First-principles data

crystal  space group  method  result
AuIrO2  P63/mmc  r²SCAN  volume of the unit cell (Z = 2) 106.3 Å³
AgAlSnS$_4$  No. 82  PBEsol  volume of the unit cell (Z = 2) 324.7 Å³
V$_6$Si$_2$B  No. 189  r²SCAN  volume of the unit cell (Z = 1) 110.5 Å³; volume per atom 12.28 Å³
MgZnO$_2$  No. 187  PET-OMat-S (machine-learned potential)  volume of the unit cell 46.44 Å³; number of atoms in the cell 4; volume per atom 11.61 Å³
BaLa$_3$Se$_4$  No. 166  r²SCAN+rVV10  volume of the unit cell (hexagonal axes) 714.2 Å³; number of formula units Z 3
NiCu$_7$  No. 225  r²SCAN  volume of the unit cell 361.0 Å³; number of formula units Z 4
SrTiO$_2$(TeO$_3$)  No. 14  r²SCAN  volume of the unit cell (Z = 4) 507.8 Å³; volume per atom 15.87 Å³
MgCdS$_2$  No. 8  PBEsol  volume of the unit cell 756.5 Å³; number of atoms in the cell 32
SiSn  Cm  GFN1-xTB (tight binding)  volume of the unit cell (20 atoms) 534.9 Å³
ScAl$_5$B$_2$N$_8$  No. 156  TM  volume of the unit cell 156.8 Å³; number of formula units Z 1
AgAlTeSe  No. 24  r²SCAN+rVV10  volume of the unit cell (Z = 4) 434.6 Å³
wurtzite GaAs  P63mc  bond-order (force field)  volume of the unit cell 90.86 Å³; number of atoms in the cell 4
MgCo$_3$Al$_2$  No. 123  SCAN  volume of the unit cell 70.50 Å³; number of formula units Z 1
MoAs2  Cmc21  PET-OMAD-S (machine-learned potential)  volume of the unit cell (12 atoms) 200.5 Å³; volume per atom 16.71 Å³
Sr2SnZrO6  P4/mmm  SevenNet-0 (machine-learned potential)  volume of the unit cell 143.8 Å³; number of formula units Z 1; volume per atom 14.38 Å³
Li$_2$Be$_9$H$_{20}$  No. 82  r²SCAN  volume of the unit cell (62 atoms) 507.8 Å³
Th2S3-type Ti$_2$O$_3$  -  r²SCAN+U  volume of the unit cell (20 atoms) 184.8 Å³
Li$_2$(OH)I  No. 62  r²SCAN+rVV10  volume of the unit cell 371.8 Å³; number of atoms in the cell 20; volume per atom 18.59 Å³
MgCd3O4  Amm2  PBEsol  volume of the unit cell 252.1 Å³; number of formula units Z 2
Cs$_2$BiReO$_6$  No. 2  r²SCAN  volume of the unit cell (Z = 4) 914.8 Å³
TlAgNa2Cl6  R3  PBEsol  volume of the unit cell (hexagonal axes, 30 atoms) 741.9 Å³
SrMg$_2$Si$_2$  No. 139  SevenNet-l3i5 (machine-learned potential)  volume of the unit cell 226.7 Å³; number of atoms in the cell 10
Tl$_3$CdPu$_2$S$_6$  No. 12  r²SCAN+rVV10  volume of the unit cell (Z = 2) 617.0 Å³
BiMnSbO6  P42nm  r²SCAN+U  volume of the unit cell (Z = 2) 223.0 Å³
MgCd5Se6  P-62m  PET-OMat-S (machine-learned potential)  volume of the unit cell (Z = 1) 335.2 Å³; volume per atom 27.93 Å³
Ge$_6$S$_3$Se$_2$Te  No. 12  PET-MAD-S 1.6 (machine-learned potential)  volume of the unit cell (Z = 2) 549.5 Å³
Hf$_4$TiN$_4$  No. 87  PBEsol  volume of the unit cell 219.0 Å³; number of atoms in the cell 18
AlP  No. 194  optB88-vdW  volume of the unit cell 101.2 Å³; number of formula units Z 2
Sr$_2$Pt  No. 189  r²SCAN  volume of the unit cell (9 atoms) 278.0 Å³
ScTe  No. 129  HSE06  volume of the unit cell (Z = 2) 101.9 Å³
SrMgCuSb2  P3m1  PBEsol  volume of the unit cell 133.7 Å³; number of atoms in the cell 5; volume per atom 26.74 Å³
Ruddlesden-Popper Sr2TiO4  I4/mmm  optB88-vdW  volume of the unit cell 194.2 Å³; number of formula units Z 2